formula & space group & theory & result \\
\hline
Pd$_5$Cd & No. 10 & HSE06 hybrid DFT & cell volume 93.44 Å³; number of atoms in the cell 6 \\
HgCdSeTe & No. 156 & r2SCAN meta-GGA & cell volume 259.0 Å³; number of atoms in the cell 8 \\
ZrPbSi$_2$O$_8$ & No. 47 & DFT (PBEsol) & cell volume 129.9 Å³; number of atoms in the cell 12 \\
Hf$_2$Au$_3$ & No. 139 & PET-OMat-S (machine-learned potential) & cell volume 191.6 Å³; number of atoms in the cell 10 \\
HfMnRhNi & No. 111 & PET-OMat-S (machine-learned potential) & cell volume 240.4 Å³; number of atoms in the cell 16 \\
alpha-SnWO$_4$ & - & r2SCAN meta-GGA & cell volume (24 atoms) 331.0 Å³; volume per atom 13.79 Å³ \\
Eu$_3$(PO$_4$)$_2$ & No. 164 & r2SCAN+rVV10 & cell volume 172.9 Å³; number of formula units Z 1 \\
LiTl$_2$Er$_2$W$_4$O$_{16}$ & No. 1 & r2SCAN+U & cell volume 324.0 Å³; number of formula units Z 1 \\
RuRh2Pt & I-4m2 & PET-OMAD-S (machine-learned potential) & cell volume 110.3 Å³; number of formula units Z 2; volume per atom 13.79 Å³ \\
NiS & No. 164 & r2SCAN+rVV10 & cell volume (4 atoms) 64.08 Å³ \\
Rb$_2$Ra$_2$S$_2$O & No. 8 & r2SCAN meta-GGA & cell volume 539.8 Å³; number of formula units Z 2 \\
CuHg$_2$GaS$_4$ & No. 82 & DFT (PBEsol) & cell volume (Z = 2) 344.1 Å³ \\